r2SCAN+U+rVV10 predicts that Cl6KMoV [P3] has a maximum local moment m_max of 2.41 μ_B, a magnetisation μ_0M of 0.00 T and an E(lowest non-FM order) − E(FM) of -148 meV per magnetic atom.
HSE06 predicts that ClCs2Cu4F11 [C2] has a maximum local moment m_max of 1.20 μ_B, a magnetisation μ_0M of 0.00 T and an E(lowest non-FM order) − E(FM) of -42 meV per magnetic atom.